Simulation summary

With WC, we obtain for rhombohedral BaSrPtGa (R3m) a volume of the unit cell (hexagonal axes, 12 atoms) of 416.9 Å³. Calculations on rhombohedral antimony tritelluride (R-3m) with PBE+D3(BJ) yield a unit cell volume (hexagonal axes) of 468.4 Å³ and a number of formula units Z of 3. With r2SCAN+rVV10, we obtain for monoclinic hydrogen azide (Cc) a cell volume of 730.9 Å³, a number of formula units Z of 16 and a volume per atom of 11.42 Å³. With HSE06, we obtain for orthorhombic CsAuMgTe2 (Cmme) a unit cell volume (20 atoms) of 739.5 Å³. With CHGNet 0.3.0 (machine-learned potential), we obtain for SnSi6 (R3m) a volume of the unit cell (hexagonal axes) of 943.6 Å³ and a number of atoms in the cell of 42. With r2SCAN, we obtain for orthorhombic In7N3As3Sb (Imm2) a unit cell volume (28 atoms) of 641.3 Å³. Calculations on tetragonal RhIrTaO6 (P4_2nm) with r2SCAN yield a unit cell volume (18 atoms) of 198.7 Å³. With PBE, we obtain for tetragonal KAgTe (I4/mmm) a volume of the conventional unit cell of 1143 Å³ and a number of formula units Z of 8. With r2SCAN+rVV10, we obtain for rhombohedral Nb2CSb2 (R-3m) a cell volume V (hexagonal axes, 15 atoms) of 297.3 Å³. Calculations on tetragonal LaNaOSe (P4/nmm) with r2SCAN+D3(BJ) yield a unit cell volume (8 atoms) of 167.1 Å³ and a volume per atom of 20.89 Å³. With GAM, we obtain for Ru2PdSi2 (P4/mbm) a unit cell volume (10 atoms) of 130.3 Å³. Calculations on Pd6Pt2Ag (Immm) with HSE12s yield a conventional cell volume of 273.0 Å³, a number of atoms in the cell of 18 and a volume per atom of 15.17 Å³. Calculations on monoclinic YMnGeO5 (C2/c) with r2SCAN yield a unit-cell volume (Z = 4) of 382.1 Å³ and a volume per atom of 11.94 Å³. Calculations on tetragonal ScRhCu2 (P4/mmm) with PBEsol yield a cell volume of 54.73 Å³ and a number of formula units Z of 1. Calculations on cubic CaSiSe3 (Pm-3m) with HISS yield a unit cell volume of 114.7 Å³ and a number of formula units Z of 1. Calculations on orthorhombic TaWAl4 (Cmmm) with PET-OMAD-S (machine-learned potential) yield a unit-cell volume (12 atoms) of 186.0 Å³ and a volume per atom of 15.50 Å³. With HISS, we obtain for SnGeSi6 (Cm) a cell volume of 347.9 Å³, a number of formula units Z of 2 and a volume per atom of 21.74 Å³. Calculations on Ir2Ni (P-3m1) with HSE12s yield a unit cell volume of 38.67 Å³, a number of formula units Z of 1 and a volume per atom of 12.89 Å³. Calculations on cubic Ti2WTl (Fm-3m) with r2SCAN yield a unit-cell volume of 277.3 Å³ and a number of formula units Z of 4. With PET-OMat-S (machine-learned potential), we obtain for rhombohedral Zn8Se7Te (R3m) a unit cell volume (hexagonal axes) of 1169 Å³, a number of formula units Z of 3 and a volume per atom of 24.35 Å³. With r2SCAN, we obtain for monoclinic GaAl5P5As (Cm) a cell volume (24 atoms) of 501.3 Å³. With PBEsol, we obtain for NaYRuH6 (F-43m) a unit cell volume (Z = 4) of 333.6 Å³. With r2SCAN, we obtain for triclinic CuIn3Se5 (P1) a volume of the unit cell (9 atoms) of 246.3 Å³. Calculations on orthorhombic NbFeGe (Amm2) with r2SCAN yield a conventional cell volume (18 atoms) of 263.7 Å³ and a volume per atom of 14.65 Å³. With rVV10, we obtain for monoclinic silicon monophosphide (C2/m) a cell volume V of 502.8 Å³ and a number of atoms in the cell of 24. With r2SCAN, we obtain for orthorhombic TlAuBrCl (Ima2) a conventional cell volume of 484.2 Å³ and a number of atoms in the cell of 16. Calculations on hexagonal SrPd2Al3 (P6/mmm) with r2SCAN yield a cell volume of 337.9 Å³ and a number of formula units Z of 3. Calculations on rhombohedral Cd2AsCl (R-3m) with PBE yield a unit-cell volume (hexagonal axes) of 295.5 Å³, a number of formula units Z of 3 and a volume per atom of 24.63 Å³. Calculations on orthorhombic V2FeIr3 (Cmmm) with PET-OMat-S (machine-learned potential) yield a volume of the unit cell (Z = 2) of 160.2 Å³. Calculations on orthorhombic PbBiFeZrO6 (Imm2) with BLYP (remark: doubtful: it relaxed to a cell whose proportions differ from the given one's by over 8%) yield a unit cell volume of 319.1 Å³, a number of atoms in the cell of 20 and a volume per atom of 15.96 Å³. Calculations on trigonal NaPtO6I (P312) with TM yield a volume of the unit cell of 116.6 Å³ and a number of atoms in the cell of 9. With r2SCAN+rVV10, we obtain for orthorhombic ScAlN2 (Pna2_1) a volume of the unit cell of 192.8 Å³ and a number of formula units Z of 4.